MACE-MPA-0+D3(BJ) (machine-learned potential) predicts that ScAlO3 [I4/mcm] has a volume of the unit cell (20 atoms) of 187.1 Å³ and a volume per atom of 9.356 Å³.

PBE+U predicts that Bi2 Ni1 O4 [P4_2/mbc] has a volume of the unit cell (28 atoms) of 462.3 Å³.

r2SCAN+rVV10 gives Al2 Cl1 La2 [R-3m] a volume of the unit cell (hexagonal axes) of 387.4 Å³ and a number of atoms in the cell of 15.

HSE06 predicts that Ga2 Ru1 [Fddd] has a volume of the unit cell of 334.7 Å³ and a number of formula units Z of 8.